First-principles data

formula	system	method	remark	result	experimental value
Cu (111)/Cs2PtC2 (10-10) interface, coincidence cell 2	-	r2SCAN+rVV10 with HSE06 band edges	this method failed a lab check: a barrier's change between two metals on one substrate	electron barrier 1.48 eV; hole barrier 0.0326 eV	-
HfRu (110)/CsHgF3 (110) interface	-	r2SCAN+rVV10 with HSE06 band edges	this method failed a lab check: a barrier's change between two metals on one substrate	electron barrier -0.07 eV; hole barrier 2.40 eV	-
NbAs (001)/FeSi2 (201) interface	-	r2SCAN+rVV10 with HSE06 band edges	this method failed a lab check: a barrier's change between two metals on one substrate	electron barrier 1.25 eV; hole barrier 0.371 eV	-
TiRe (100)/K2PdCl4 (001) interface	-	r2SCAN+rVV10 with HSE06 band edges	this method failed a lab check: a barrier's change between two metals on one substrate	electron barrier 0.34 eV; hole barrier 2.71 eV	-
Cr2AlC (10-10)/BaMgF4 (010) interface	-	r2SCAN+rVV10 with HSE06 band edges	this method failed a lab check: a barrier's change between two metals on one substrate	electron barrier 3.64 eV; hole barrier 5.83 eV	-
P4/mmm FePt(001) on Pnnm FeAs2(101)	-	r2SCAN+rVV10 with HSE06 band edges	this method failed a lab check: a barrier's change between two metals on one substrate	electron barrier 0.840 eV; hole barrier 0.483 eV	-
InAlAs2 (001)/Ti interface	-	r2SCAN with HSE06 band edges	this method failed a lab check: a barrier's change between two contacts on one III–V crystal; this method failed a lab check: a barrier's change between two nitrides or other such compounds on Si or Ge	electron barrier 0.578 eV; hole barrier 0.782 eV	-
RhSi on GaN(0001)	-	r2SCAN with HSE06 band edges	this method failed its lab check	electron barrier 0.75 eV; hole barrier 2.40 eV	-
Si (110)/EuSi2 interface	-	r2SCAN with HSE06 band edges	this method failed its lab check	electron barrier 0.59 eV; hole barrier 0.53 eV	-
La in place of Co at the interface of CoSi2(001) on Si0.5Ge0.5(001)	1.62×10¹⁴ per cm²	r2SCAN meta-GGA	another sort of site lies lower; a lone dopant may differ; an idealized interface; this method failed its lab check	electron barrier 0.33 eV; hole barrier 0.27 eV	-
Pm-3m RuAl(110) on Pbam Ca2SnO4(010)	-	r2SCAN+rVV10 with HSE06 band edges	this method failed a lab check: a barrier's change between two metals on one substrate	electron barrier 0.67 eV; hole barrier 3.80 eV	-
F-terminated diamond (110)/PdZn interface	-	r2SCAN with HSE06 band edges	this method failed its lab check	electron barrier 0.45 eV; hole barrier 4.85 eV	-
Sc5Si3 (10-10)/PbZrO3 (100) interface	-	r2SCAN+rVV10 with HSE06 band edges	this method failed a lab check: a barrier's change between two metals on one substrate	electron barrier 1.17 eV; hole barrier 2.36 eV	-
β-Ga2O3 (100)/Ni2B interface	-	r2SCAN with HSE06 band edges	this method failed its lab check	electron barrier 0.35 eV; hole barrier 3.84 eV	-
GaN covered by a-Ca0.9Si0.1O1.1	-	r2SCAN with hybrid band edges	a learned potential made the glass; this method failed a lab check: barrier for electrons	electron barrier 1.478 eV	-
InAlAs2 (001)/NiSi interface	-	r2SCAN with HSE06 band edges	this method failed a lab check: a barrier's change between two contacts on one III–V crystal; this method failed a lab check: a barrier's change between two nitrides or other such compounds on Si or Ge	electron barrier 0.611 eV; hole barrier 0.749 eV	-
V (110) in contact with LaAlO3 (11−20) (rhombohedral perovskite structure)	-	r2SCAN+rVV10 with HSE06 band edges	-	electron barrier 1.21 eV	-
GaN (000-1)/CaMg2 interface	-	r2SCAN with HSE06 band edges	this method failed its lab check	electron barrier 0.62 eV; hole barrier 2.53 eV	-
GaN (000-1)/Mg2Y interface	-	r2SCAN with HSE06 band edges	this method failed its lab check	electron barrier 3.07 eV; hole barrier 0.08 eV	-
NbRh3 (100)/BaMoO4 (001) interface	-	r2SCAN+rVV10 with HSE06 band edges	this method failed a lab check: a barrier's change between two metals on one substrate	electron barrier 1.15 eV; hole barrier 4.37 eV	-
In (110)/Ag2BaSnS4 (010) interface, coincidence cell 3	-	r2SCAN+rVV10 with HSE06 band edges	this method failed a lab check: a barrier's change between two metals on one substrate	electron barrier 0.496 eV; hole barrier 0.825 eV	-
4H-SiC (000-1)/MoSi2 interface	-	r2SCAN with HSE06 band edges	this method failed its lab check	electron barrier 1.47 eV; hole barrier 1.67 eV	MoSi2 on SiC (6H): Schottky barrier for electrons = 1 eV ((000-1) face, n-type, C-face, as-deposited sputtered contact)
Sc (0001) in contact with YOF (0001) (rhombohedral oxyfluoride structure)	-	r2SCAN+rVV10 with HSE06 band edges	-	electron barrier 1.38 eV	-
Pd (111) in contact with HfSiO4 (100) (zircon structure)	-	r2SCAN+rVV10 with HSE06 band edges	-	electron barrier 3.26 eV	-